Rh(001) on α-silicon nitride-type Si<sub>3</sub>N<sub>4</sub>(0001) by r2SCAN+rVV10 → interfacial distance 1.27 angstrom
TaAs (I41md) by DFT (r2SCAN) → 1D u<sub>rms</sub>(Ta) at 0 K 0.027 angstrom, 1D u<sub>rms</sub>(As) at 0 K 0.034 angstrom
CaScHfPt<sub>2</sub> (I-4m2, no. 119) by DFT (r2SCAN) → dip position in the reflection spectrum 410 nm, reflectance at the dip 29 %
Hg<sub>2</sub>SiSe<sub>4</sub> (I-4, no. 82) by r2SCAN+rVV10 → basal-plane hole effective mass 0.62 m_0, hole mass parallel to the c-axis 5.3 m_0
V<sub>3</sub>Ru (001) (Cmcm, no. 63), 8.4 Å film by hybrid DFT (HSE06) → theoretical band gap E<sub>g</sub> 0.00 eV
LiFeBr2I2 (C2), -0.75% biaxial strain in the (001) plane by DFT (PBEsol) → net magnetization 0.00 Bohr magnetons per atom
KBa<sub>4</sub>Bi<sub>3</sub>O (I4/mcm, no. 140) by r2SCAN+rVV10 → electron mass m* in the basal (ab) plane 0.55 m_0, effective electron mass in the c direction 4.0 m_0
Lu<sub>2</sub>BiO<sub>2</sub> (103) (I4/mmm, no. 139), O-terminated, with Lu<sub>2</sub>Bi beneath by DFT (r2SCAN) → change in distance of the outermost O atoms from the slab midplane on relaxation 0.04 angstrom